{"formula": "NbS", "sg": "P-6m2", "xc": "PBEsol+DMFT", "Sommerfeld coefficient γ [mJ/(mol K²)]": 3.684}
{"formula": "platinum aluminum niobium oxide (PtAlNbO6)", "sg": "Pbcn, orthorhombic", "xc": "PET-MAD, harmonic, at constant volume, on a structure that the potential relaxed and DFT didn't", "MLIP harmonic CV(298 K) [J/(mol K)]": 158.4}
{"formula": "Hf3TiSe5Te3", "sg": "P3m1, trigonal", "case": "pressure: 4 GPa", "xc": "PBEsol+DMFT", "Sommerfeld coefficient γ [mJ/(mol K²)]": 6.20}
{"formula": "manganese chromium iron silicide (Mn3Cr5Fe3Si5)", "sg": "R3m, rhombohedral", "xc": "PBEsol+DMFT", "Sommerfeld coefficient γ [mJ/(mol K²)]": 123.01}
{"formula": "yttrium zirconium nitride (Y2Zr2N3)", "sg": "C2/m, monoclinic", "xc": "r²SCAN", "phonon contribution to the entropy (T = 50 K) [J/(mol K)]": 6.3, "phonon contribution to the entropy (T = 100 K) [J/(mol K)]": 33.6, "phonon contribution to the entropy (T = 200 K) [J/(mol K)]": 98.0, "phonon contribution to the entropy (T = 298 K) [J/(mol K)]": 151.9, "phonon contribution to the entropy (T = 600 K) [J/(mol K)]": 261.8, "phonon contribution to the entropy (T = 1000 K) [J/(mol K)]": 348.6}
{"formula": "scandium ruthenium silicide (ScRuSi)", "sg": "P-62m, hexagonal", "xc": "r2SCAN, quasi-harmonic to first order, at constant pressure, with the electrons' part, if any", "heat capacity at constant pressure at 300 K (r2SCAN) [J/(mol K)]": 67.2}
{"formula": "iron rhodium boride (FeRh6B3)", "sg": "Cm, monoclinic", "xc": "r²SCAN", "distance to the convex hull [meV/atom]": 40, "energy of cohesion [eV per atom]": 5.88, "N(EF) [per eV per atom]": 0.68, "band-structure Sommerfeld coefficient γ_band [mJ/(mol K²)]": 16.1, "ρ [g/cm3]": 10.27}
{"formula": "Pd-Pt compound Pd2Pt", "sg": "P-3m1, trigonal", "xc": "r²SCAN", "distance to the convex hull [meV/atom]": 9, "energy of cohesion [eV per atom]": 4.65, "N(EF) [per eV per atom]": 1.50, "band-structure Sommerfeld coefficient γ_band [mJ/(mol K²)]": 10.65, "ρ [g/cm3]": 14.99, "formation energy per atom including spin-orbit coupling [eV per atom]": -0.027}
{"formula": "Mg-Rh compound MgRh2", "sg": "P63/mmc, hexagonal", "xc": "r²SCAN", "distance to the convex hull [meV/atom]": 19, "energy of cohesion [eV per atom]": 4.51, "N(EF) [per eV per atom]": 0.65, "band-structure Sommerfeld coefficient γ_band [mJ/(mol K²)]": 4.59, "ρ [g/cm3]": 8.12}
{"formula": "Ta-Cr-Fe-Ru compound Ta2CrFeRu2", "sg": "C2/m, monoclinic", "case": "under uniaxial strain of +1.5% in the [100] direction", "xc": "PBEsol+DMFT", "Sommerfeld coefficient γ [mJ/(mol K²)]": 26.790}
{"formula": "melt-quenched amorphous 79TiO2-21PbO (mol%)", "xc": "r2SCAN+rVV10", "remark": "a learned potential made the glass", "vibrational entropy at 300 K [k_B per atom]": 2.44, "zero-point energy [meV/atom]": 68.9}
{"formula": "johannsenite (CaMnSi2O6)", "xc": "r2SCAN+U", "phonon contribution to the entropy (T = 50 K) [J/(mol K)]": 7, "phonon contribution to the entropy (T = 100 K) [J/(mol K)]": 34, "phonon contribution to the entropy (T = 200 K) [J/(mol K)]": 102, "phonon contribution to the entropy (T = 298 K) [J/(mol K)]": 162, "phonon contribution to the entropy (T = 600 K) [J/(mol K)]": 301, "phonon contribution to the entropy (T = 1000 K) [J/(mol K)]": 418}